Simulation summary

CaAuSn (space group Pnma) by r²SCAN → N(E_F) 0.29 per eV per atom
La2YIn3 (space group P4/mmm) by r²SCAN → N(E_F) 0.47 per eV per atom
LaNiCuGa2 (space group P4/nmm) by r²SCAN → N(E_F) 0.71 per eV per atom
Y8As3PSe3 (space group R-3m) by r2SCAN+rVV10 → N(E_F) 0.45 per eV per atom
Sr2YGeSe5 (space group Cmc21) by r2SCAN+rVV10 → N(E_F) 0.045 per eV per atom
Rh2Te3 (space group R-3c) by r²SCAN → N(E_F) 0.30 per eV per atom
ReTc (space group P-6m2) by r²SCAN → N(E_F) 0.81 per eV per atom
Ir3Pd (space group I4/mmm) by r²SCAN → N(E_F) 1.16 per eV per atom
Sr2Mg2Ag15 (space group R-3m) by r²SCAN → N(E_F) 0.36 per eV per atom
LiCu6Al6 (space group Immm) by r²SCAN → N(E_F) 0.33 per eV per atom
Lu3Ru2Hg (space group P4/mmm) by r²SCAN → N(E_F) 0.55 per eV per atom
VMoCr2 (space group P4/mmm) by r²SCAN → N(E_F) 0.44 per eV per atom
Y2WIr3 (space group P63/mmc) by r²SCAN → N(E_F) 0.81 per eV per atom
AgGe4Te5 (space group I4/mmm) by r2SCAN+rVV10 → N(E_F) 0.31 per eV per atom
Sc2MgSn2 (space group P4/mbm) by r²SCAN → N(E_F) 0.37 per eV per atom
LaMg3Ni8 (space group R3m) by r²SCAN → N(E_F) 0.77 per eV per atom
Zr6IrGa2 (space group P-62m) by r²SCAN → N(E_F) 1.13 per eV per atom
La4IrPt3 (space group Pmm2) by r²SCAN → N(E_F) 0.66 per eV per atom
Mg2In3Bi2 (space group C2/m) by r2SCAN+rVV10 → N(E_F) 0.34 per eV per atom
Y2Ru5Ga9 (space group I4/mmm) by r²SCAN → N(E_F) 0.18 per eV per atom
CaRh2GaGe (space group P4/nmm) by r²SCAN → N(E_F) 0.39 per eV per atom
MgCu6Ga6 (space group Immm) by r²SCAN → N(E_F) 0.29 per eV per atom
LuMgAu2 (space group Fm-3m) by r²SCAN → N(E_F) 0.42 per eV per atom
LaPd2Sn (space group Pnma) by r²SCAN → N(E_F) 0.31 per eV per atom